Simulation summary

ZnLaCa2 (I4/mmm) / DFT-r2SCAN / average volume per atom: 33.9 A^3/atom
Zn4La2GeSi3 (P-4m2) / DFT-r2SCAN / avg. Bader charge (La): 1.53 e / avg. Bader charge (Zn): -0.04 e / avg. Bader charge (Ge): -0.62 e / avg. Bader charge (Si): -0.77 e
LiBeN (P21/c), holes / HSE06 + spin-orbit coupling / Seebeck coefficient (1e+18 cm⁻³ doping, 900 K): 788 μV K⁻¹ / Seebeck coefficient (1e+19 cm⁻³ doping, 900 K): 590 μV K⁻¹ / Seebeck coefficient (1e+20 cm⁻³ doping, 900 K): 393 μV K⁻¹ / Seebeck coefficient (1e+21 cm⁻³ doping, 900 K): 204 μV K⁻¹
Sc2Li4O5 (Cmmm) / Boltzmann equation in r2SCAN / relative coherence contribution to the lattice thermal conductivity at room temperature (BTE, r2SCAN): 11.62 % / ratio of maximum to minimum directional lattice thermal conductivity at room temperature from the Boltzmann transport equation with the r2SCAN functional: 1.17 / lattice thermal conductivity along the least conductive direction at room temperature (BTE, r2SCAN): 5.75 W/(m·K) / average relative linewidth ⟨Γ/ω⟩ at room temperature from the r2SCAN phonon Boltzmann equation: 5.64 % / r2SCAN direction-averaged lattice thermal conductivity κ_L at room temperature: 6.41 W/(m·K)
Sc3Sb2Se (Immm) / Eliashberg theory (on r2SCAN's linear response, with PBEsol's spin-orbit correction) / r2SCAN electronic specific heat coefficient γ, including any spin-orbit correction: 6.28 mJ/(mol K²) / anisotropic Eliashberg Tc with the r2SCAN functional (incl. SOC correction, if any): 0.0 K / electron-phonon coupling constant λ: 0.23 / isotropic Eliashberg T_c (r2SCAN, SOC-corrected where applicable): 0.0 K / λ⟨ω²⟩ (r2SCAN, with any SOC correction): 99 meV² / ω_ln: 18.2 meV
Cr5Ge3 (I4/mcm) / DFT-r2SCAN / sum of the elastic compliance constants s11 and s12 at 0 K: 5.33 1/TPa / elastic compliance S13 at 0 K: -1.50 1/TPa / elastic compliance S33 at 0 K: 7.90 1/TPa
Os2Sb2TeS (P-1) / DFT-HSE06 / calculated VBM–CBM gap: 1.27 eV
TiZrHfTe5S (P1) / HSEsol+SOC / density of states within about 0.4 eV of the Fermi energy: 0.247 states/eV per atom
Al2Ge4O11 (P-1) / r2SCAN+rVV10 / calculated E_g^dir: 2.97 eV
rock-salt InAs (Fm-3m), uniaxially strained by -4.5% along [110] / DFT-HSE06 / density of states within about 0.2 eV of the Fermi energy: 0.441 states/eV per atom / average band velocity magnitude at E_F: 8.850 10⁵ m/s / uniaxial stress (tension positive): -3.669 GPa
corundum Al2O3, vacancy-mediated Sn diffusion on the Al sublattice, charge state -2 / RPA+ on r2SCAN's orbitals (remark: 1 of the search's elastic bands or relaxations gave no result, which could hide a lower path; this method missed its lab check) / E_mig (within the (0 0 1) plane): 2.49 eV
IrTe3 (Im-3), (110) surface / r2SCAN+rVV10 / vacuum work function: 4.41 eV
In2Au7Ge2 (C2/m) / DFT-r2SCAN / size of the Ge NMR quadrupolar coupling C_Q: 38.4 MHz / highest Ge NQR frequency: 6.37 MHz
Li2UPuN4 (I-4m2) / DFT-r2SCAN / ΔE_hull: 0.0 meV atom⁻¹ / cohesive energy E_c: 5.21 eV atom⁻¹ / mass density: 8.68 g/cm^3 / formation energy E_f calculated with spin–orbit coupling (SOC): -1.383 eV atom⁻¹
TiP2(100) surface (I4/mcm) / DFT-r2SCAN / vacuum work function: 5.67 eV
AlBaGe(10-11) surface (P-6m2), terminated by Al over Ba and, on the other side, terminated by Ge over Ba / DFT-r2SCAN / averaged surface energy E_surf: 0.59 J m-2 / mean tensile surface stress averaged over in-plane directions: 0.7 N/m